DFT results

Na2MgZnF6 (sodium magnesium zinc fluoride) in R3 | SevenNet-0 (machine-learned potential) | single-crystal elastic constant C44 27.81 GPa | Poisson's ratio (Voigt–Reuss–Hill average) 0.300 | longitudinal wave velocity of the polycrystalline aggregate 5.452 km/s | shear sound speed (polycrystalline) 2.916 km/s | Θ_D (elastic) 417.4 K
carbon diselenide in P42/mnm, 0.5 GPa | PET-OMAD-S+D3(BJ) (machine-learned potential) | single-crystal elastic constant C44 0.84 GPa | Poisson's ratio (Voigt–Reuss–Hill average) 0.425
Hf3C2N in P-3m1 | PBEsol | single-crystal elastic constant C44 208.9 GPa | direction-averaged Drude plasma frequency 5.471 eV | basal-plane Drude plasma energy ħω_p 5.910 eV | c-axis Drude plasma frequency 4.468 eV | (ρλ)_avg over directions 15.35 10⁻¹⁶ Ω m² | ρλ figure of merit for basal-plane transport 13.16 10⁻¹⁶ Ω m²
Na3LiTe2 in P-4m2 | MACE-MPA-0 (machine-learned potential) | single-crystal elastic constant C44 11.08 GPa | Poisson's ratio (Voigt–Reuss–Hill average) 0.280 | longitudinal wave velocity of the polycrystalline aggregate 3.526 km/s | shear sound speed (polycrystalline) 1.950 km/s | Θ_D (elastic) 207.6 K
GaAl5N6 (gallium aluminum nitride) in P31m | PET-OMAD-S+D3(BJ) (machine-learned potential) | single-crystal elastic constant C44 101.1 GPa | Poisson's ratio (Voigt–Reuss–Hill average) 0.260 | empirical-model Hv 17.14 GPa | longitudinal wave velocity of the polycrystalline aggregate 9.565 km/s | shear sound speed (polycrystalline) 5.444 km/s | Θ_D (elastic) 824.6 K
Zn2Hg2SeTe3 in P3m1 | PBEsol | single-crystal elastic constant C44 14.95 GPa | Poisson's ratio (Voigt–Reuss–Hill average) 0.334 | longitudinal wave velocity of the polycrystalline aggregate 3.195 km/s | shear sound speed (polycrystalline) 1.594 km/s | Θ_D (elastic) 171.8 K
intermetallic PtAgZn2 in Fm-3m | PBEsol | single-crystal elastic constant C44 79.88 GPa | direction-averaged Drude plasma frequency 8.373 eV | (ρλ)_avg over directions 8.168 10⁻¹⁶ Ω m² | Poisson's ratio (Voigt–Reuss–Hill average) 0.409